Computed values

MACE-MPA-0 (machine-learned potential) predicts that a Zr-on-Ti substitution in Ti<sub>2</sub>NbZn<sub>3</sub> (space group #123) (1-in-8 replacement) has a ΔE<sub>sub</sub> of 0.01 eV.
PET-OMat-S (machine-learned potential) predicts that a Sr-on-La substitution (20-fold site) in LaCo<sub>4</sub>B (space group #191) (1-in-6 replacement) has a ΔE<sub>sub</sub> of 1.32 eV.
r²SCAN+rVV10 predicts that an I-on-Te substitution in Cd<sub>2</sub>Zn<sub>2</sub>Se<sub>3</sub>Te (space group #5) (1-in-4 replacement) has a ΔE<sub>sub</sub> of 0.92 eV.
r2SCAN meta-GGA gives a Ti-on-Y substitution in Y<sub>4</sub>SiSb<sub>2</sub> (space group #122) (1-in-16 replacement) a ΔE<sub>sub</sub> of 1.16 eV.
MS-PBEl gives a Pb-on-Al substitution in V<sub>3</sub>Al<sub>2</sub>C (space group #213) (1-in-8 replacement) a ΔE<sub>sub</sub> of 2.26 eV.
PBEsol+D3 gives a Br-on-N substitution in rock salt InN (space group #225) (1-in-16 replacement) (remark: doubtful: it includes the strain energy of another functional's geometry) a ΔE<sub>sub</sub> of 2.46 eV.
vdW-DF-C09 gives a vanadium-on-Ti substitution in TiMnGa<sub>4</sub> (space group #123) (1-in-4 replacement) (remark: doubtful: it includes the strain energy of another functional's geometry) a ΔE<sub>sub</sub> of 0.86 eV.
MACE-MPA-0 (machine-learned potential) predicts that a P-on-Sn substitution in Sn<sub>2</sub>TiO<sub>4</sub> (space group #135) (1-in-8 replacement) has a ΔE<sub>sub</sub> of -0.09 eV.
r2SCAN meta-GGA predicts that Te substituting for S in InS (space group Pnnm) (1 in 16) has a ΔE<sub>sub</sub> of 0.92 eV.
r2SCAN meta-GGA predicts that a P-on-O substitution (3-fold site) in YSeO<sub>3</sub>F (space group #14) (1-in-12 replacement) has a ΔE<sub>sub</sub> of 5.41 eV.
DFT-LDA predicts that a Pb-on-Sn substitution (next to 4 Sn and 2 Te) in Sn<sub>3</sub>Te (space group #123) (1-in-24 replacement) (remark: doubtful: it includes the strain energy of another functional's geometry) has a ΔE<sub>sub</sub> of 0.01 eV.
HSE06 hybrid DFT predicts that a Co-on-W substitution in CaWO<sub>4</sub> (space group #15) (1-in-4 replacement) has a ΔE<sub>sub</sub> of 9.71 eV.
r²SCAN+D3(BJ)-ATM gives a La-on-Sr substitution in SrTaNO<sub>2</sub> (space group #108) (1-in-8 replacement) a ΔE<sub>sub</sub> of -0.35 eV.
BEEF-vdW predicts that B substituting for N in MnN (space group I4/mmm) (1 in 16) (remark: doubtful: it includes the strain energy of another functional's geometry) has a ΔE<sub>sub</sub> of 1.21 eV.
PET-OMAD-S (machine-learned potential) predicts that an In-on-Si substitution in La<sub>3</sub>CuAl<sub>3</sub>Si<sub>2</sub> (space group #157) (1-in-6 replacement) has a ΔE<sub>sub</sub> of 0.61 eV.
GGA-PBEsol gives an Ag-on-Ru substitution in L12 NbRu<sub>3</sub> (1-in-24 replacement) a ΔE<sub>sub</sub> of 0.70 eV.
BLYP gives a Cd-on-Mg substitution in MgLaSn<sub>2</sub> (space group #121) (1-in-8 replacement) (remark: doubtful: it includes the strain energy of another functional's geometry) a ΔE<sub>sub</sub> of 0.30 eV.
MACE-MPA-0 (machine-learned potential) predicts that Fe substituting for Ir in Ir2Co3 (space group I4/mmm) (1 in 10) has a ΔE<sub>sub</sub> of -0.20 eV.
r2SCAN meta-GGA gives a Re-on-Y substitution in AlB2-type YB<sub>2</sub> (1-in-18 replacement) (remark: doubtful) a ΔE<sub>sub</sub> of 1.14 eV.
SevenNet-0+D3(BJ) (machine-learned potential) predicts that a Te-on-As substitution (next to 4 In) in In<sub>3</sub>Ga<sub>2</sub>As<sub>2</sub>Sb<sub>3</sub> (space group #160) (1-in-8 replacement) has a ΔE<sub>sub</sub> of -0.01 eV.
r²SCAN+rVV10 gives a Pb-on-Ga substitution in In<sub>3</sub>GaN<sub>4</sub> (space group #115) (1-in-8 replacement) (remark: doubtful) a ΔE<sub>sub</sub> of 2.74 eV.
rev-vdW-DF2 predicts that a Sn-on-In substitution in InSiTe<sub>3</sub> (space group #162) (1-in-6 replacement) has a ΔE<sub>sub</sub> of 0.27 eV.
r²SCAN+SOC gives Y substituting for Ca in CaPd2Ga3 (space group P6/mmm) (1 in 6) (remark: doubtful: it includes the strain energy of another functional's geometry) a ΔE<sub>sub</sub> of -0.64 eV.
r²SCAN-L gives a W-on-Nb substitution in 2H-NbS<sub>2</sub> (space group #194) (1-in-8 replacement) (remark: doubtful: it includes the strain energy of another functional's geometry) a ΔE<sub>sub</sub> of 0.88 eV.
HSE06 hybrid DFT predicts that Ca substituting for Mg in NiAs-type MgTe (space group P63/mmc) (1 in 24) (remark: doubtful: it includes the strain energy of another functional's geometry) has a ΔE<sub>sub</sub> of -1.42 eV.
GGA-PBEsol gives Ni substituting for Sc (site 2 of 2) in Sc2S3 (space group Fddd) (1 in 16) a ΔE<sub>sub</sub> of 5.73 eV.
MACE-MPA-0 (machine-learned potential) gives a Pb-on-Ge substitution in CaB<sub>2</sub>GeO<sub>6</sub> (space group #148) (1-in-4 replacement) a ΔE<sub>sub</sub> of 2.75 eV.
r2SCAN meta-GGA gives Zn substituting for Ga (site 2 of 2) in Ga3AlAs2Sb2 (space group C2) (1 in 12) a ΔE<sub>sub</sub> of 0.63 eV.
r²SCAN+SOC predicts that a Pb-on-Ta substitution in Ta<sub>2</sub>NbB<sub>6</sub> (space group #162) (1-in-6 replacement) has a ΔE<sub>sub</sub> of 8.30 eV.
r²SCAN+rVV10 gives a La-on-Hf substitution in Hf<sub>4</sub>Co<sub>7</sub>Ge<sub>6</sub> (space group #229) (1-in-8 replacement) a ΔE<sub>sub</sub> of 1.52 eV.
HSE06 hybrid DFT predicts that a Co-on-Zn substitution in wolframite-type ZnWO<sub>4</sub> (1-in-8 replacement) has a ΔE<sub>sub</sub> of -0.20 eV.
r²SCAN+D4 predicts that Te substituting for I in Rb3OI (space group Pm-3m) (1 in 7) has a ΔE<sub>sub</sub> of 0.99 eV.